Calculated properties

With rigid-ion Morse (force field), we obtain for SnSiGeO6 (P1, #1) a cell volume (9 atoms) of 145.7 Å³.